Simulation summary

Measurements on unstrained CSi (6H, P63mc) find a band gap of 3.0 eV (indirect). PBEsol predicts that 6H-CSi (+0.8% uniaxial strain along [0001]) has a calculated band gap of 1.87 eV.
LDA gives a (1 0 0)-oriented surface of GeHfO4 [Cmmm] (9.7 Å film) a calculated band gap of 0.77 eV.